Simulation summary

* Ag$_{2}$BaGeS$_{4}$(100)/BaAgP(0001) stack: r2SCAN+rVV10 with HSE06 band edges ΔE$_{v}$ (Ag$_{2}$BaGeS$_{4}$ relative to BaAgP) -1.42 eV, ΔE$_{c}$ (Ag$_{2}$BaGeS$_{4}$ relative to BaAgP) -0.524 eV
* CuRhO$_{2}$(01$\bar{1}$2)/ZnIn$_{2}$Te$_{4}$(100) stack: r2SCAN+rVV10 with HSE06 band edges ΔE$_{v}$ (CuRhO$_{2}$ relative to ZnIn$_{2}$Te$_{4}$) -0.297 eV, ΔE$_{c}$ (CuRhO$_{2}$ relative to ZnIn$_{2}$Te$_{4}$) 0.548 eV
* Pnma TlAgTe(101) on P42/mnm SnO2(101): r2SCAN+rVV10 with HSE06 band edges ΔE$_{v}$ (TlAgTe relative to SnO$_{2}$) 2.86 eV, ΔE$_{c}$ (TlAgTe relative to SnO$_{2}$) 0.889 eV
* trigonal SiO$_{2}$(10$\bar{1}$0)/AlGaN$_{2}$(100) [wurtzite (11-20)] stack: r2SCAN+rVV10 with HSE06 band edges ΔE$_{v}$ (SiO$_{2}$ relative to AlGaN$_{2}$) -2.66 eV, ΔE$_{c}$ (SiO$_{2}$ relative to AlGaN$_{2}$) 0.82 eV
* R-3m CuInO2(11-20) on Pnma GeSe(100): r2SCAN+rVV10 with HSE06 band edges ΔE$_{v}$ (CuInO$_{2}$ relative to GeSe) -0.74 eV, ΔE$_{c}$ (CuInO$_{2}$ relative to GeSe) -0.38 eV
* NaRhO$_{2}$(0001)/Tm$_{2}$O$_{2}$S(0001) stack: r2SCAN+rVV10 with HSE06 band edges (remark: 4f levels left out) ΔE$_{v}$ (NaRhO$_{2}$ relative to Tm$_{2}$O$_{2}$S) 2.78 eV, ΔE$_{c}$ (NaRhO$_{2}$ relative to Tm$_{2}$O$_{2}$S) 1.90 eV
* Pr$_{2}$O$_{2}$Te(103)/rhombohedral BaTiO$_{3}$(11$\bar{2}$0) stack: r2SCAN+rVV10 with HSE06 band edges (remark: 4f levels left out) ΔE$_{v}$ (Pr$_{2}$O$_{2}$Te relative to BaTiO$_{3}$) 2.44 eV, ΔE$_{c}$ (Pr$_{2}$O$_{2}$Te relative to BaTiO$_{3}$) 1.02 eV
* ZnTe(110) on a Cu2ZnGeS4(110) substrate: r2SCAN+rVV10 with HSE06 band edges ΔE$_{v}$ (ZnTe relative to Cu$_{2}$ZnGeS$_{4}$) 0.70 eV, ΔE$_{c}$ (ZnTe relative to Cu$_{2}$ZnGeS$_{4}$) 1.07 eV
* P-3m1 ZrSe2(0001) on I-42d AgGaS2(110): r2SCAN+rVV10 with HSE06 band edges ΔE$_{v}$ (ZrSe$_{2}$ relative to AgGaS$_{2}$) 0.70 eV, ΔE$_{c}$ (ZrSe$_{2}$ relative to AgGaS$_{2}$) -0.72 eV
* R-3m RbLuO2(0001) on I41/amd YPO4(100): r2SCAN+rVV10 with HSE06 band edges ΔE$_{v}$ (RbLuO$_{2}$ relative to YPO$_{4}$) 5.83 eV, ΔE$_{c}$ (RbLuO$_{2}$ relative to YPO$_{4}$) 3.13 eV
* CsAuCl$_{3}$(112)/cubic LaAlO$_{3}$(110) stack: r2SCAN+rVV10 with HSE06 band edges ΔE$_{v}$ (CsAuCl$_{3}$ relative to LaAlO$_{3}$) 0.36 eV, ΔE$_{c}$ (CsAuCl$_{3}$ relative to LaAlO$_{3}$) -3.67 eV
* I41/a CaWO4(001) on Pnna GeAsSe(001): r2SCAN+rVV10 with HSE06 band edges ΔE$_{v}$ (CaWO$_{4}$ relative to GeAsSe) -2.27 eV, ΔE$_{c}$ (CaWO$_{4}$ relative to GeAsSe) 1.04 eV
* CaCl$_{2}$(010)/trigonal SiO$_{2}$(01$\bar{1}$1) stack: r2SCAN+rVV10 with HSE06 band edges ΔE$_{v}$ (CaCl$_{2}$ relative to SiO$_{2}$) 1.74 eV, ΔE$_{c}$ (CaCl$_{2}$ relative to SiO$_{2}$) 0.924 eV
* SiGe(110)/HoNiSb(110) stack: r2SCAN+rVV10 with HSE06 band edges (remark: 4f levels left out) ΔE$_{v}$ (SiGe relative to HoNiSb) 0.09 eV, ΔE$_{c}$ (SiGe relative to HoNiSb) 0.69 eV
* SrBi$_{2}$O$_{4}$(100)/ScAlN$_{2}$(110) [wurtzite (10-10)] stack: r2SCAN+rVV10 with HSE06 band edges ΔE$_{v}$ (SrBi$_{2}$O$_{4}$ relative to ScAlN$_{2}$) -0.98 eV, ΔE$_{c}$ (SrBi$_{2}$O$_{4}$ relative to ScAlN$_{2}$) -1.65 eV
* OsSi(100)/trigonal SiO$_{2}$(01$\bar{1}$1) stack, lattice match 3: r2SCAN+rVV10 with HSE06 band edges ΔE$_{v}$ (OsSi relative to SiO$_{2}$) 3.89 eV, ΔE$_{c}$ (OsSi relative to SiO$_{2}$) -3.18 eV
* Bi$_{2}$Se$_{3}$(0001)/GaAs(110) stack, lattice match 3: r2SCAN+rVV10 with HSE06 band edges ΔE$_{v}$ (Bi$_{2}$Se$_{3}$ relative to GaAs) -0.584 eV, ΔE$_{c}$ (Bi$_{2}$Se$_{3}$ relative to GaAs) -1.67 eV
* MgAl$_{2}$Se$_{4}$(0001)/SrWO$_{4}$(101) stack: r2SCAN+rVV10 with HSE06 band edges ΔE$_{v}$ (MgAl$_{2}$Se$_{4}$ relative to SrWO$_{4}$) 1.38 eV, ΔE$_{c}$ (MgAl$_{2}$Se$_{4}$ relative to SrWO$_{4}$) -2.61 eV
* AlAs(110)/MgSe(100) stack: r2SCAN+rVV10 with HSE06 band edges ΔE$_{v}$ (AlAs relative to MgSe) 1.41 eV, ΔE$_{c}$ (AlAs relative to MgSe) 0.851 eV
* Cmc21 Bi2SiO5(100) on Cmc21 SrBi2Ta2O9(100): r2SCAN+rVV10 with HSE06 band edges ΔE$_{v}$ (Bi$_{2}$SiO$_{5}$ relative to SrBi$_{2}$Ta$_{2}$O$_{9}$) 0.20 eV
* In$_{2}$O$_{3}$(110)/BeS(110) stack: r2SCAN+rVV10 with HSE06 band edges ΔE$_{v}$ (In$_{2}$O$_{3}$ relative to BeS) -2.17 eV, ΔE$_{c}$ (In$_{2}$O$_{3}$ relative to BeS) -3.65 eV
* InGaSb$_{2}$(001) [zincblende (100)]/AlSb(100) stack, lattice match 2: DFT-HSE06 (remark: not checked against measurements) ΔE$_{v}$ (InGaSb$_{2}$ relative to AlSb) 0.56 eV, ΔE$_{c}$ (InGaSb$_{2}$ relative to AlSb) -0.88 eV
* RbI(100)/Li$_{3}$P(0001) stack: r2SCAN+rVV10 with HSE06 band edges ΔE$_{v}$ (RbI relative to Li$_{3}$P) -2.77 eV, ΔE$_{c}$ (RbI relative to Li$_{3}$P) 0.552 eV
* KTbS$_{2}$(10$\bar{1}$1)/Si(100) stack: r2SCAN+rVV10 with HSE06 band edges (remark: 4f levels left out) ΔE$_{v}$ (KTbS$_{2}$ relative to Si) -1.76 eV, ΔE$_{c}$ (KTbS$_{2}$ relative to Si) 0.268 eV